First-principles data

Hf<sub>2</sub>Bi in P4/nmm; r2SCAN+rVV10; magnetic moment 0.00 μB per formula unit
TaNi<sub>2</sub>TeSe in Pnma; r2SCAN+rVV10; magnetic moment 0.00 μB per formula unit
Lu2Se3 in Fddd; r2SCAN+rVV10; magnetic moment 0.00 μB per formula unit
Ti<sub>2</sub>NbVO<sub>8</sub> in P2/m; DFT-r2SCAN (remark: another spin order may be lower); magnetic moment 2.00 μB per formula unit
Pd8Be7 in Pm-3m; DFT-r2SCAN; magnetic moment 0.00 μB per formula unit
ScHfRhCo in F-43m; DFT-r2SCAN; magnetic moment 1.04 μB per formula unit
W2Co3Pt4 in C2/m; DFT (LDA); magnetic moment 2.32 μB per formula unit
tungsten(IV) selenide in C2/m; r2SCAN+rVV10; magnetic moment 0.00 μB per formula unit